With HSE06 + spin-orbit coupling, we obtain for holes in In4Se3S (P63mc, hexagonal) a Seebeck coefficient at 300 K (doping 1e+18 per cm³) of 460 μV/K.

Calculations on holes in MgPtF6 (R-3, rhombohedral) with HSE06 + spin-orbit coupling (remark: The holes are so heavy that they may hop rather than move in bands, which the calculation assumes) yield a Seebeck coefficient at 300 K (doping 1e+18 per cm³) of 846 μV/K, a Seebeck coefficient at 300 K (doping 1e+19 per cm³) of 647 μV/K, a Seebeck coefficient at 300 K (doping 1e+20 per cm³) of 448 μV/K and a Seebeck coefficient at 300 K (doping 1e+21 per cm³) of 248 μV/K.

With HSE06 + spin-orbit coupling, we obtain for electrons in Li2CeN2 (P-3m1, trigonal) (remark: The electrons are so heavy that they may hop rather than move in bands, which the calculation assumes) a Seebeck coefficient at 300 K (doping 1e+18 per cm³) of -813 μV/K, a Seebeck coefficient at 300 K (doping 1e+19 per cm³) of -614 μV/K, a Seebeck coefficient at 300 K (doping 1e+20 per cm³) of -416 μV/K and a Seebeck coefficient at 300 K (doping 1e+21 per cm³) of -221 μV/K.

With HSE06 + spin-orbit coupling, we obtain for electrons in Ba2Ca2BiSbS (I4mm, tetragonal) a Seebeck coefficient at 300 K (doping 1e+18 per cm³) of -335 μV/K, a Seebeck coefficient at 300 K (doping 1e+19 per cm³) of -155 μV/K and a Seebeck coefficient at 300 K (doping 1e+20 per cm³) of -50 μV/K.

Calculations on holes in HT-LCO with r2SCAN+U + spin-orbit coupling yield a Seebeck coefficient at 300 K (doping 1e+18 per cm³) of 783 μV/K, a Seebeck coefficient at 300 K (doping 1e+19 per cm³) of 585 μV/K, a Seebeck coefficient at 300 K (doping 1e+20 per cm³) of 386 μV/K and a Seebeck coefficient at 300 K (doping 1e+21 per cm³) of 189 μV/K.

With r2SCAN+U + spin-orbit coupling, we obtain for holes in 2H-barium nickelate (P63/mmc, hexagonal) a Seebeck coefficient at 300 K (doping 1e+18 per cm³) of 732 μV/K, a Seebeck coefficient at 300 K (doping 1e+19 per cm³) of 534 μV/K, a Seebeck coefficient at 300 K (doping 1e+20 per cm³) of 339 μV/K and a Seebeck coefficient at 300 K (doping 1e+21 per cm³) of 167 μV/K.

Calculations on electrons in wollastonite-type calcium metagermanate with r2SCAN + spin-orbit coupling yield a Seebeck coefficient at 300 K (doping 1e+18 per cm³) of -394 μV/K, a Seebeck coefficient at 300 K (doping 1e+19 per cm³) of -204 μV/K and a Seebeck coefficient at 300 K (doping 1e+20 per cm³) of -64 μV/K.

With r2SCAN + spin-orbit coupling, we obtain for holes in HgCdSe2 (Cm) (remark: The undoped crystal's own electrons and holes change the coefficient by 10 μV/K or more up to 10¹⁹ per cm³ at 300 K, up to 10¹⁹ at 600 K and up to 10²⁰ at 900 K, and the second set's often at heavier doping and lower temperature too. Those values, of which some even have their sign reversed, hang on the gap, and on giving electrons and holes the same relaxation time. r2SCAN usually makes a gap too narrow. HSE06 gives these bands a gap of 0.54 eV) a Seebeck coefficient at 300 K (doping 1e+18 per cm³) of 71 μV/K, a Seebeck coefficient at 300 K (doping 1e+19 per cm³) of 288 μV/K, a Seebeck coefficient at 300 K (doping 1e+20 per cm³) of 129 μV/K and a Seebeck coefficient at 300 K (doping 1e+21 per cm³) of 51 μV/K.